DFT results

Q: What does r²SCAN give for MgP2 (P43212)?
A: The K/G is 2.35, the longitudinal sound velocity is 6.64 km s⁻¹, the shear wave velocity is 3.46 km s⁻¹, the average elastic wave velocity v_m is 3.87 km s⁻¹, the Debye temperature is 405 K and the glass limit of κ_lat is 0.93 W/m-K.

Q: What does r²SCAN with HSE06 band edges give for Ge on Sn's site in Sn3GeO8 (Immm) (site 4f at 0.25 0.5 0)?
A: The photoluminescence linewidth at 300 K for recombination of a conduction-band electron with the defect in charge state +1 is 0.65 eV.

Q: What does r²SCAN give for MoNiP (P-62m)?
A: The incompressibility is 256 GPa.

Task: estimate the r²SCAN0 result for anticotunnite Li2O (uniaxial strain ε = +1.5% along [001]).
Answer: calculated smallest direct gap 8.772 eV

Q: What does r²SCAN+rVV10 give for C9H16BF4FeN5O3 (Cc)?
A: The average partial charge on fluorine by Bader partitioning is -0.87 e.

Q: What does HSE give for the (10-10) facet of Ti2TaZn6 (P6/mmm) (12.6-Å-thick slab)?
A: The calculated band gap E_g is 0.0 eV.

Task: estimate the r²SCAN+U result for Mg2NiO3 (Immm) (at 300 kelvin).
Answer: grain-interior phonon thermal conductivity parallel to a at 100 nm grain size 18 W/m-K, lattice thermal conductivity along the b axis within a single 100 nm grain 14 W/m-K and c-axis lattice thermal conductivity of a single 100 nm grain 12 W/m-K

Task: estimate the HSE result for FrSbF6 (R-3).
Answer: calculated band gap E_g 7.6 eV

Task: estimate the HSE result for CsNiIrBr6 (P312).
Answer: calculated direct gap E_g^dir 3.27 eV and calculated electronic band gap E_g with SOC included 3.01 eV

Task: estimate the GAM result for SrPbCu4O6 (C2/m) ([100] axis strained by -4.5%, remaining dimensions unchanged).
Answer: strain energy E_s 22.73 meV/atom and axial stress under uniaxial loading (tensile positive) -11.52 GPa

Q: What does r²SCAN+rVV10 give for the (110) surface of defect stannite ZnGa2Se4 (I-42m) (remark: may be polar)?
A: The surface energy γ is 0.9 J/m².

Q: What does r²SCAN give for CaTi2C14S4 (P-1)?
A: The calculated density is 2.57 g/cm3, the E_compound − E_competing phases is 55 meV/atom, the cohesive energy E_c is 6.75 eV atom⁻¹ and the N(E_F) is 0.07 per eV per atom.

Q: What does r²SCAN+rVV10 give for Y5PdTe4 (I4/m)?
A: The number of electrons in occupied 4d states per Y atom is 2.1, the centre of gravity of the occupied Y 4d states with respect to the Fermi energy is -2.70 eV, the number of electrons in occupied 4d states per Pd atom is 9.2, the centre of gravity of the occupied Pd 4d states with respect to the Fermi energy is -3.47 eV, the number of electrons in occupied 5s states per Te atom is 1.6 and the centre of gravity of the occupied Te 5s states with respect to the Fermi energy is -12.45 eV.

Task: estimate the r²SCAN+rVV10 result for the orthorhombic FeAl3Si2 (001)/tetragonal SrHBr (001) interface (remark: this method failed a lab check: work of separation).
Answer: work of interfacial separation 0.286 J/m²

Q: What does r²SCAN give for Sc12Co6Pt (Im-3)?
A: The 3d-projected local density of states at the Fermi level per eV per scandium atom is 0.77, the 3d-projected local density of states at the Fermi level per eV per cobalt atom is 0.54 and the 5d-projected local density of states at the Fermi level per eV per platinum atom is 0.097.

Q: What does r²SCAN give for YSc2In2N5 (Imm2)?
A: The lowest optical phonon frequency at Γ (imaginary shown as negative) is 103.1 1/cm, the mean phonon thermal conductivity κ_ph at a temperature of 300 K is 8.131 W/m-K and the κ_l,avg (300 K, no isotope scattering) is 8.134 W/m-K.

Q: What does r²SCAN give for Ag12Zn2Ga5 (C2/m)?
A: The number of electrons in occupied 4d states per Ag atom is 9.8, the centre of gravity of the occupied Ag 4d states with respect to the Fermi energy is -5.23 eV, the number of electrons in occupied 3d states per Zn atom is 10, the centre of gravity of the occupied Zn 3d states with respect to the Fermi energy is -7.79 eV, the number of electrons in occupied 4s states per Ga atom is 1.4 and the centre of gravity of the occupied Ga 4s states with respect to the Fermi energy is -6.30 eV.

Q: What does HSE06 with spin–orbit coupling give for electrons in InVO2(SeO3)2 (Pm)?
A: The Seebeck coefficient at 900 K and a carrier concentration of 1e+18 cm⁻³ is -766 μV K⁻¹, the Seebeck coefficient at 900 K and a carrier concentration of 1e+19 cm⁻³ is -567 μV K⁻¹, the Seebeck coefficient at 900 K and a carrier concentration of 1e+20 cm⁻³ is -368 μV K⁻¹ and the Seebeck coefficient at 900 K and a carrier concentration of 1e+21 cm⁻³ is -161 μV K⁻¹.

Task: estimate the r²SCAN+rVV10 result for the (1 1 0) facet of Be2PoTe (I-42d).
Answer: surface ionization energy 5.2 eV

Q: What does r²SCAN+rVV10 give for I4/mcm V5Si3(110) on Fm-3m PtIn2(110)?
A: The work of interfacial separation is 2.83 J/m², the shortest interfacial contact distance is 2.55 Å and the V_CPD is -0.12 eV.

Task: estimate the r²SCAN result for α-YSF.
Answer: static k value 16

Task: estimate the GGA-PBEsol result for Cd6HfO8 (Fm-3m).
Answer: cell volume per atom 14 Å³ per atom

Q: What does r²SCAN give for ZnHgO2 (C2/c) ((001) biaxial strain, ε = -4.5%) (remark: doubtful)?
A: The orientationally averaged electronic relative permittivity ε_r,∞ is 6.253 and the orientationally averaged refractive index in the long-wavelength limit is 2.501.

Task: estimate the r²SCAN+U result for YFeO4 (I41/amd).
Answer: V_zz at the Y nucleus -3.07 ×10²¹ V/m², asymmetry parameter of the electric field gradient at Y 0.00, V_zz at the Fe nucleus -1.85 ×10²¹ V/m², asymmetry parameter of the electric field gradient at Fe 0.00, V_zz at the O nucleus 9.12 ×10²¹ V/m² and asymmetry parameter of the electric field gradient at O 0.37

Task: estimate the r²SCAN result for CdAl4SbAsP2Se (Pm).
Answer: harmonic average of the effective mass of holes over crystal directions 0.332 m_0 and energy relative to the composition-weighted average of CdAl4SbAs3Se and CdAl4SbP3Se in their Pm forms -0.065 meV/atom

Task: estimate the r²SCAN result for CaRuSi (P4/nmm).
Answer: ΔE_f -0.7 eV atom⁻¹

Task: estimate the r²SCAN+rVV10 result for AgIn4SbSe8 (R3m) (at 300 kelvin).
Answer: median heat-carrier MFP 36 nm, median speed of heat-carrying phonons 1.8 km s⁻¹ and thermal-conductivity-weighted median phonon lifetime 20 ps

Q: What does rVV10 give for C7H5Bi (Pc)?
A: The ΔE_f is 0.3 eV atom⁻¹.

Task: estimate the r²SCAN result for Eu on Ge(001).
Answer: areal energy density of the interface -1.93 J/m²

Task: estimate the r²SCAN result for SrGa2GeSiO8 (P-1).
Answer: cell volume per atom 15 Å³ per atom

Task: estimate the r²SCAN result for Sr5Pt2Au (I4/mcm).
Answer: imaginary part of the dielectric constant due to interband transitions at 0.5 eV 48, imaginary part of the dielectric constant due to interband transitions at 0.75 eV 28, imaginary part of the dielectric constant due to interband transitions at 1 eV 23, imaginary part of the dielectric constant due to interband transitions at 1.25 eV 21, imaginary part of the dielectric constant due to interband transitions at 1.5 eV 17 and imaginary part of the dielectric constant due to interband transitions at 2 eV 11

Task: estimate the r²SCAN+U result for Mn3TiO6 (P1).
Answer: energy above hull (E_hull) 74 meV/atom and calculated density 4.69 g/cm3